Mo₂C (P-3m1, trigonal); r2SCAN; near-Fermi-level density of states (DOS, window half-width ≈ 0.2 eV): 0.467 states/eV per atom; Fermi-surface average of v_F: 6.504 10⁵ m/s; direction-averaged Drude plasma frequency: 6.610 eV; ab-plane unscreened plasma frequency: 6.076 eV; free-carrier plasma energy in the c direction: 7.568 eV; direction-averaged ρλ: 7.844 10⁻¹⁶ Ω m²
Y₄AgAl₃ (Pmmm, orthorhombic); SOGGA; near-Fermi-level density of states (DOS, window half-width ≈ 0.2 eV): 0.644 states/eV per atom